Calculated properties

[LDA] MgZnTe2 (P-4m2), +1% biaxial strain in the (100) plane: volume per atom = 29.7 A^3/atom
[a dielectric-dependent hybrid + SOC] junction between β-Al0.75In0.25GaO3 and β-(Al0.375Ga0.625)2O3, coherently strained to (001)-oriented β-Ga2O3 (remark: this method failed a lab check: barrier for holes): Ev(β-Al0.75In0.25GaO3) - Ev(β-(Al0.375Ga0.625)2O3) = 0.010 eV
[r²SCAN] IrPt (P4/nmm, No. 129): mean atoms-in-molecules (AIM) basin volume for Ir = 14.1 Å3, mean atoms-in-molecules (AIM) basin volume for Pt = 15.4 Å3
[r2SCAN+rVV10 with HSE06 band edges] S2I2O11 (P2_1/c, No. 14), interstitial Li, chemical potentials set by the host's decomposition products (remark: further charges may be stable): midgap formation energy = 0.98 eV